First-principles data

Co5Rh3Ru4 (space group P3m1), cobalt-site platinum (PtCo) (site 5 of 5), 6.67% Pt-doped by DFT (PBEsol) → cell length a 2.636 Å, c-axis lattice parameter 24.73 Å, mean dopant-site bond length (CN = 12) 2.630 Å, volumetric strain based on volume per atom 1.097 %